Calculated properties

C11H12O5 (Cc) by r2SCAN+rVV10 → C–H nearest-neighbor distance 1.08 Å, C–O nearest-neighbor distance 1.21 Å, nearest-neighbour spacing d(C–C) 1.33 Å
Ti4CoSb2 (I4/mcm, #140) by DFT-r2SCAN → enthalpy of formation -0.50 eV atom⁻¹
bilayer Al2Si4O11 by r2SCAN+rVV10 → separation energy per unit area 0.237 J/m², shear stiffness 24.4 GPa/nm, interlayer gap measured between outermost atom centers 2.421 Å
gamma-Ni2SiO4 by r2SCAN0 (remark: in its own antiferromagnetic order) → magnetic moment 0.00 Bohr magnetons per atom
ScAu2Sb (P4/mmm, #123) by DFT-r2SCAN → unscreened intraband plasma energy 5.15 eV, unscreened plasma energy (minimum over polarisation directions) 5.04 eV, lowest plasmon energy 12.73 eV, −ε′/ε″ (633 nm) 0.25, solar absorptance αs (opaque) 37 %, VLT (10 nm film) 25 %
YBiO2S (P3m1, #156) by DFT-r2SCAN → Y 4d orbital occupancy per atom 1.3, normalized first moment of the occupied Y 4d projected density of states about the VBM -3.00 eV, Bi 6s orbital occupancy per atom 1.8, normalized first moment of the occupied Bi 6s projected density of states about the VBM -8.61 eV, Bi 6p orbital occupancy per atom 1.4, normalized first moment of the occupied Bi 6p projected density of states about the VBM -4.05 eV
SnCl4·5H2O (C2/c, #15) by r2SCAN+rVV10 → second-order elastic constant C46 -1.7 GPa
Ce4O4Se3 (Amm2, #38) by DFT-r2SCAN → spin polarisation of the current 37 %
Mn2PaF11 (C2/c, #15) by r2SCAN+U → energy above the convex hull 76 meV/atom, density 4.72 g/cc, spin-orbit-corrected formation energy per atom -3.251 eV atom⁻¹
MnFe(PO4)2 (Pmn21, #31) by r2SCAN+U → Pugh's ratio B/G 1.15, longitudinal sound velocity 5.62 km s⁻¹, shear sound velocity 3.57 km s⁻¹, average speed of sound 3.93 km s⁻¹, Debye temperature 517 K, minimum phonon thermal conductivity 1.4 W m⁻¹ K⁻¹
Mg2TiSiN4 (Pmn21, #31) by DFT-r2SCAN → Si–N nearest-neighbor distance 1.75 Å, Ti–N nearest-neighbor distance 1.88 Å, Mg–N nearest-neighbor distance 2.04 Å
Rb2PdH6 (Fm-3m, #225), +0.5% equibiaxial strain in (001) by vdW-DF-C09 (remark: doubtful) → orientationally averaged effective hole mass (harmonic average) 2.469 m_e
NaCuNpTe3 (Cmcm, #63) by r2SCAN+rVV10 → maximum integrated spin magnetization within an atomic sphere 3.33 μ_B
Mn3Al5 (I4/mmm) by DFT-r2SCAN → computed band gap 0.00 eV
CrMnB (C2/m, #12) by DFT-r2SCAN → maximum integrated spin magnetization within an atomic sphere 2.04 μ_B
W2MoSe2S4 (P-6m2), interstitial H by DFT-HSE06 → E(0/1+) - E_VBM 1.41 eV, donor ionization energy (0/1+) 0.07 eV